Simulation summary

| Compound | Space group | Case | Theory | Result |
|---|---|---|---|---|
| IO2PdRb5 | #123 | - | r2SCAN+rVV10 | electron mass (in the ab plane) 1.2 m_e; electron mass (along c) 1.3 m_e |
| Ba2O6PtY | #225 | - | r2SCAN | mean field temperature 235 K; Curie Weiss temperature 235 K; magnon bandwidth 169 meV |
| Cu6Ga5La3 | #71 | - | r2SCAN | interband ε2 (0.5 eV) 84; interband ε2 (0.75 eV) 57; interband ε2 (1 eV) 37; interband ε2 (1.25 eV) 27; interband ε2 (1.5 eV) 23; interband ε2 (2 eV) 18 |
| ordered CaMg2.5Zn2.5 | #47 | - | r2SCAN | bulk modulus 46 GPa |
| Mg3PdY4 | #123 | - | r2SCAN | unscreened plasma energy of free electrons 3.06 eV; least unscreened plasma energy over polarisations 2.89 eV; lowest plasmon 11.33 eV; plasmonic quality −ε1/ε2 at 633 nm 0.22; sunlight absorbed by an opaque piece 42 %; daylight through a 10 nm film 34 % |
| Ga2Ge2Sr | #164 | - | r2SCAN | electrons per atom (filled shells, Ge 4p) 3.3; band centre from the Fermi level (filled shells, Ge 4p) -2.78 eV |
| Cs2NpS4Sn | #10 | - | r2SCAN+rVV10 shifted to the HSE06 gap | calculated onset above band gap 0.07 eV; onset of direct absorption at 10 per μm 3.16 eV; direct absorption at 589 nm 5.0 per μm; efficiency of an ideal solar cell 0.5 μm thick by direct absorption 30.8 % |
| V2Fe | P-3m1 | at 5 GPa | PBEsol+DMFT | largest lasting moment of a d shell in the paramagnet 0.166 μB; largest instantaneous moment of a d shell 1.863 μB; mass enhancement of the quasiparticles 1.278 |
| AgNb4S8 | #160 | - | r2SCAN+rVV10 | mean Bader basin volume (Ag) 19.4 Å³; mean Bader basin volume (Nb) 12.8 Å³; mean Bader basin volume (S) 22.2 Å³ |
| AuBr4Li | #14 | - | HSE06 | calculated least direct gap 1.97 eV; calculated band gap with spin-orbit coupling 1.82 eV; calculated least direct gap with spin-orbit coupling 1.93 eV |
| CsKNaSb | #164 | - | LDA | hole mass (harmonic mean over directions) 0.782 m_e |
| La2Cu2GeGa | P-6m2 | - | r2SCAN | formation energy -0.60 eV per atom |